DFT results

We ran anisotropic Eliashberg theory in PBEsol, with spin-orbit coupling on NiAs-type RhBi (space group P63/mmc) and found that its T_c (anisotropic Eliashberg + SOC) is 4.9 K.